Computed values

Formula, Space group, System, Method, Remark, Result
C6H15AgF6N3P, "P-1, no. 2", -, r²SCAN+rVV10, -, C45 0.7 GPa; C46 -0.5 GPa; C56 -1.1 GPa
LiAl2(OH)6Cl layered double hydroxide, -, -, r²SCAN+rVV10, -, C11 145 GPa; C12 38.0 GPa; C13 19.8 GPa; C33 66.7 GPa; C44 10.2 GPa
Ti2MnFe, "Fm-3m, no. 225", "(110) surface, 6.2 Å film", r2SCAN, doubtful, work function 4.51 eV
tetragonal PbTiO3, P4mm, +1.5% biaxial strain in the (110) plane, PBEsol, -, total energy per atom referenced to zero strain 3.155 meV per atom; direction-averaged in-plane stress σ_ip (positive for tension) 2.705 GPa